Simulation summary

| formula | space group | system | theory | remark | result | measured |
|---|---|---|---|---|---|---|
| delafossite AgAlO₂ | R3̄m | (0001)-plane biaxial strain: +1% | DD-RSH-CAM | - | computed lowest direct bandgap 5.159 eV | - |
| EuRuCdH₆ | F4̄3m | - | r²SCAN+U | - | mean local plus induced spin moment per Eu atom 7 μ_B | - |
| YbNi₄Cd | F4̄3m | (111)-plane biaxial strain: -3% | rev-vdW-DF2 | - | density of states N(E) averaged over approximately E_F ± 0.2 eV 1.144 states/eV per atom; strain-induced change in total energy 21.06 meV per atom; ⟨σ_∥⟩ (tension positive) -8.546 GPa | - |
| (1 3 0) ZrRhZn surface | Cmcm | terminated by Rh over Zr | DFT-r2SCAN | - | mean of the two principal surface stresses (tension positive) 1.9 N/m | - |
| HfTi₂AlN | Cmcm | - | DFT-r2SCAN | - | Re ε_r at 633 nm wavelength 6.0; optical dielectric constant (imaginary part, 633 nm) 18 | - |
| K₂TiSe₃ | C2/c | - | r²SCAN+rVV10 | - | enthalpy of formation -1.45 eV atom⁻¹ | - |
| MgNiW₂O₈ | P1 | T = 300 K | r²SCAN+U | - | κ_L along a in a single 100 nm grain 4.1 W/mK; b-axis κ_ph within one 100 nm crystallite 3.6 W/mK; intragrain lattice thermal conductivity along c for a grain size of 100 nm 2.8 W/mK | - |
| Ga5NAs4 | Imm2 | neutral Ga vacancy (next to 2 N), 30-atom cell, from the pure elements | OFR2 | doubtful: it includes the strain energy of another functional's geometry | formation enthalpy 2.50 eV | - |
| rock-salt CdS | Fm-3m | F on S's site | DFT-HSE06 | - | (+/0) defect level above the top of the valence band 1.24 eV; (+/0) defect level below the bottom of the conduction band 0.00 eV | CdS (P63mc): defect level below the conduction band = 35.1 meV (for F, donor, S site) |
| vuagnatite (CaAlSiO₄(OH)) | - | T = 300 K | DFT-r2SCAN | - | 50% quantile of the κ_L-weighted phonon frequency distribution 101 cm^-1; 90% quantile of the κ_L-weighted phonon frequency distribution 225 cm^-1 | - |
| La₃ZnN | Pnma | - | r²SCAN+rVV10 | - | hyperbolic bandwidth 0.00 eV; average interband ε₂ between 800 and 2500 nm 34 | - |
| (0 1 0) CaReO₄ surface | Cmcm | - | DFT-r2SCAN | - | WF 4.35 eV | - |